Calculated properties

1. InZnCsP2 (C2/m, no. 12): r2SCAN+D3(BJ)-ATM conventional cell volume 559.6 Å³, number of formula units Z 4
2. alpha-Ta: DFT-PBE conventional cell volume (2 atoms) 36.57 Å³, volume per atom 18.29 Å³
3. NbMoCuAl5 (Pmm2): DFT-PBEsol conventional cell volume (8 atoms) 118.5 Å³
4. MoWS2Te2 (P3m1, no. 156): PET-OMat-S+D3(BJ) (machine-learned potential) conventional cell volume 247.8 Å³, number of formula units Z 2
5. CoPO4·H2O (P-1, no. 2): r2SCAN+U conventional cell volume 164.0 Å³, number of atoms in the cell 18
6. Sn3GeSe4 (P2/c, no. 13): MACE-MPA-0 (machine-learned potential) conventional cell volume 421.8 Å³, number of atoms in the cell 16
7. I-type Ir2YbSi2: DFT-r2SCAN conventional cell volume (Z = 2) 163.4 Å³, volume per atom 16.34 Å³
8. TiSc2SrO6 (Imm2, no. 44): rigid-ion Morse (force field) conventional cell volume (Z = 2) 250.5 Å³